Computed values

r2SCAN+rVV10, against HSE06's band edges predicts that an interstitial P atom (Pᵢ) in wurtzite InSb has a defect's donor level, below the conduction-band bottom of 0.09 eV and a defect's deepest level, from the nearer band edge of 0.09 eV.
r²SCAN gives Ba3Mn4Cd2As4 [I4/mmm] a density of 5.68 g/cm³, an energy above competing phases of 51 meV/atom, a cohesive energy of 3.32 eV/atom and a states at Fermi level of 0.35 per eV per atom.
r²SCAN predicts that double perovskite Sr₂AlNbO₆ has an electron Frohlich coupling of 2.98, an electron polaron binding of 239 meV, an electron polaron mass of 2.2 m_e, a hole Frohlich coupling of 3.42, a hole polaron binding of 277 meV and a hole polaron mass of 3.8 m_e.
r²SCAN gives a (110)-oriented surface of VAu₄ [I4/m] a work function of 4.91 eV.
r²SCAN predicts that ZnO2 [Pa-3] (remark: without LO-TO splitting) has a highest zone-center phonon frequency of 882 cm-1.
r²SCAN predicts that Sn2GeSi [Cm] has a lattice constant a of 22.17 Å, a lattice constant b of 4.279 Å and a lattice constant c of 7.052 Å.
r2SCAN+rVV10 gives Cd2Ge2Sb3P [C2] a bulk modulus of 54 GPa.
r²SCAN gives FeIr3 [Imm2] a resistivity times mean free path along worst axis of 17.2 ×10⁻¹⁶ Ω m².
r²SCAN gives Ti2TaRh5 [Pbam] a volume of 14.8 Å³/atom.
r2SCAN+rVV10 shifted to the HSE06 gap gives FrFe₂S₃ [Cmcm] a refractive index at long wavelengths of 2.40, an electronic permittivity of 5.74, a refractive index at 589 nm of 2.70, a birefringence at long wavelengths of 0.426, a birefringence at 589 nm of 0.620 and an onset of direct absorption at 1 per μm of 2.50 eV.
r²SCAN predicts that Au₁₁Bi₃ [Immm] has a mean Bader charge (Au) of -0.21 e and a mean Bader charge (Bi) of 0.75 e.
r2SCAN+rVV10 predicts that the MoSi₂(110)/ML WSe₂ junction has a unrelaxed work of separation of 0.664 J/m², a spacing of 2.90 Å, a work function of the contact of 4.16 eV and a change of vacuum level on adding the sheet of -0.102 eV.
HSE predicts that the vacancy-Be pair (VAs–BeAl) in AlAs (remark: the host may rearrange around Be_Al–v_As(-2); shallow levels aren't counted) has a lowest stable charge of -2 e.
r²SCAN gives Er₃Ni₇Be₂ [R3̄m] a bulk modulus of 143 GPa.
r²SCAN predicts that SrCoO₃ [R3̄m] has a mean spins with what they induce (Co) of 2.92 μB.
r2SCAN+U+rVV10 shifted to the HSE06 gap gives NaTlFe₂Br₈ [C2/m] an onset of direct absorption at 1 per μm of 2.89 eV, a calculated onset above band gap of 0.10 eV, an onset of direct absorption at 10 per μm of 2.98 eV, a direct absorption at 589 nm of 0.00 per μm and an efficiency of an ideal solar cell 0.5 μm thick by direct absorption of 5.8 %.
r²SCAN predicts that Ca₂CoRu₃B₄ [P4̄m2] has a quadrupole coupling size (Co) of 6.80 MHz and a highest NQR line (Co) of 1.46 MHz.
r2SCAN+rVV10 gives AuSO4 [P-1] (at 300 K) a cubic forces at classical thermal displacements percent of harmonic of 14.
r2SCAN + spin-orbit coupling gives holes in Hg₃Te₂S [Cmc2₁] (remark: The undoped crystal's own electrons and holes change the coefficient by 10 μV/K or more up to 10¹⁹ per cm³ at 300 K, up to 10²⁰ at 600 K and up to 10²⁰ at 900 K, and the second set's often at heavier doping and lower temperature too. Those values, of which some even have their sign reversed, hang on the gap, and on giving electrons and holes the same relaxation time. r2SCAN usually makes a gap too narrow) a highest power factor over relaxation time (300 K) of 4.0 ×10¹⁰ W/(m K² s), a highest power factor over relaxation time (600 K) of 11 ×10¹⁰ W/(m K² s) and a highest power factor over relaxation time (900 K) of 22 ×10¹⁰ W/(m K² s).
r²SCAN predicts that melt-quenched amorphous Si₃₁Te₆₉ (remark: a learned potential made the glass) has a static dielectric constant of 10.787.
r²SCAN predicts that SrIr₂Ga₃ [Cmcm] has a formation energy of -0.64 eV/atom.
r²SCAN gives a (0001)-oriented surface of Hf₆CoGa₂ [P6̄2m] (Hf₃Ga₂-terminated, with Hf₃Co beneath and, on the other side, Hf₃Co-terminated, with Hf₃Ga₂ beneath) a mean surface energy of 2.01 J/m² and a mean tensile surface stress averaged over directions of 2.2 N/m.
perturbation theory (r2SCAN) predicts that Ca₃SnSe₄ [R3̄m] (temperature: 600, bands: hse06, carriers: holes, doping: 19) has an electronic permittivity, as AMSET was given it of 6.7.
r²SCAN gives Ti₃InN [C2/m] an elastic constant (C44) of 85.1 GPa, an elastic constant (C55) of 54.0 GPa, an elastic constant (C66) of 84.8 GPa, an elastic constant (C15) of 1.6 GPa, an elastic constant (C25) of -26.8 GPa and an elastic constant (C35) of 12.0 GPa.